Calculated properties

crystal, space group, theory, result
cubic intermetallic Sc6Mg23, "Fm-3m, cubic", r²SCAN, volume of the conventional unit cell (116 atoms) 2696 Å³
orthorhombic intermetallic Co3Ni4, "Cmcm, orthorhombic", r²SCAN, volume of the conventional unit cell (28 atoms) 296.8 Å³; volume per atom 10.60 Å³
tetragonal intermetallic Ta4NiCo, "I422, tetragonal", HSE, volume of the conventional unit cell (12 atoms) 184.1 Å³
hexagonal manganese iron silicide Mn3Fe2Si3, "P63/mcm, hexagonal", r²SCAN, volume of the conventional unit cell 194.7 Å³; number of atoms in the cell 16